Simulation summary

C7H5ClO2Os (P21/c), osmium-189 Mössbauer spectra by r2SCAN+rVV10 → isomer shift δ at the Os site referred to the iridium-189 source 0.44 mm/s
MgZn3S4 (Pm), holes in the valence band by HSE06 + SOC → maximum PF/τ at 300 K with a Seebeck coefficient of at least 100 μV/K in magnitude 11 ×10¹⁰ W/(m K² s)